compound	space group	system	functional	remark	result
Au2SbP2	C2/m	-	r²SCAN	-	elastic constant (C11) 196 GPa; elastic constant (C12) 46.0 GPa; elastic constant (C13) 45.8 GPa; elastic constant (C22) 124 GPa; elastic constant (C23) 75.6 GPa; elastic constant (C33) 105 GPa
IrCr4V5	P4/mmm	-	r²SCAN	-	mean interband ε2 from 800 to 2500 nm 36
InBi2AgS5	Cmc2_1	S-site F, Wyck. 4a, frac. coords. 0 0.43 0.93	HSE	further charges may be stable	transition level above valence band (+1/-1) 1.52 eV; transition level below conduction band (+1/-1) 0.34 eV
Al2ZnPdSc4	R-3m	-	r²SCAN	-	colour CIELAB (L*) 75; colour CIELAB (a*) 0.00; colour CIELAB (b*) 5; colour CIELAB (C*) 5
Co3W2Ge	P6_3/mmc	partner: sapphire(0001)	r2SCAN+rVV10	-	work of adhesion to sapphire(0001) by r2SCAN+rVV10 2.67 J/m²; wetting ratio with sapphire(0001) by r2SCAN+rVV10 0.45
C14H34B18CoOS4	P1	-	r2SCAN+rVV10	-	computed least direct gap 1.18 eV
ZnPdSr	P-6m2	-	r²SCAN	-	colour CIELAB (L*) 82; colour CIELAB (a*) -7; colour CIELAB (b*) 10; colour CIELAB (C*) 12
BaGe2O5	Cmce	T/K = 300	r²SCAN	-	median speed (heat carriers along the worst direction) 2.1 km/s; median lifetime (heat carriers along the worst direction) 18 ps